DFT-r2SCAN run on monoclinic ZrO2, Ca(Zr)-Mg(Zr) (remark: the host may rearrange around Ca_Zr–Mg_Zr(-2)) finished: metastable transition level above valence band (-2/-3) = 1.29 eV
TPSS run on AuCu2In (space group P4/mmm) (remark: doubtful) finished: mean Fermi velocity = 11.32 10⁵ m/s